Mg4Au3Ge (P4/mmm) was studied in r2SCAN meta-GGA, where its σ_abs/V for a small spherical nanoparticle in water at λ = 400–700 nm equals 9.9 μm²/μm³ and its σ_abs/V for a small spherical nanoparticle in water at λ = 700–1350 nm equals 1.4 μm²/μm³.

ZrPd8Sn2 (C2/m) was studied in r2SCAN meta-GGA, where its σ_abs/V for a small spherical nanoparticle in water at λ = 400–700 nm equals 14 μm²/μm³ and its σ_abs/V for a small spherical nanoparticle in water at λ = 700–1350 nm equals 5.7 μm²/μm³.